First-principles data

orthorhombic Y2IrAuGa4 (Amm2, #38); r²SCAN; real part of the relative permittivity at 633 nm: 4.0; Im(ε) at 633 nm: 22
tetragonal MgPd2In (P4/mmm, #123); r²SCAN; real part of the relative permittivity at 633 nm: -7.2; Im(ε) at 633 nm: 4.9
orthorhombic Sc5Pt6Al (Immm, #71); r²SCAN; real part of the relative permittivity at 633 nm: -6.9; Im(ε) at 633 nm: 6.1
tetragonal SrRuIrP2 (I-4m2, #119); r²SCAN; real part of the relative permittivity at 633 nm: 3.8; Im(ε) at 633 nm: 15
tetragonal Hf2CrAl (P4/mmm, #123); r²SCAN; real part of the relative permittivity at 633 nm: 15; Im(ε) at 633 nm: 25
tetragonal SrAg2Sn2 (P4/nmm, #129); r²SCAN; real part of the relative permittivity at 633 nm: -5.8; Im(ε) at 633 nm: 6.7
hexagonal Hf6RuAs2 (P-62m, #189); r²SCAN; real part of the relative permittivity at 633 nm: -1.2; Im(ε) at 633 nm: 23
monoclinic ZnIn (P21/m, #11); r²SCAN; real part of the relative permittivity at 633 nm: -35; Im(ε) at 633 nm: 35
orthorhombic Y2Rh2CuSi3 (Amm2, #38); r²SCAN; real part of the relative permittivity at 633 nm: -2.7; Im(ε) at 633 nm: 15
monoclinic BaZnAs (C2/m, #12); r2SCAN+rVV10; real part of the relative permittivity at 633 nm: 12; Im(ε) at 633 nm: 7.2
monoclinic Hf2ZnAl2 (C2/m, #12); r²SCAN; real part of the relative permittivity at 633 nm: 1.4; Im(ε) at 633 nm: 19
orthorhombic Ag5AuZn6 (Immm, #71); r²SCAN; real part of the relative permittivity at 633 nm: -11; Im(ε) at 633 nm: 5.1
rhombohedral Ir2Cu3 (R-3m, #166); r²SCAN; real part of the relative permittivity at 633 nm: -19; Im(ε) at 633 nm: 26
tetragonal Hf3Mn2Rh (P4/mmm, #123); r²SCAN; real part of the relative permittivity at 633 nm: 5.3; Im(ε) at 633 nm: 21
monoclinic CaAuIn3 (P21/m, #11); r²SCAN; real part of the relative permittivity at 633 nm: -11; Im(ε) at 633 nm: 26
orthorhombic BaCu2Si3 (Cmcm, #63); r²SCAN; real part of the relative permittivity at 633 nm: 2.1; Im(ε) at 633 nm: 17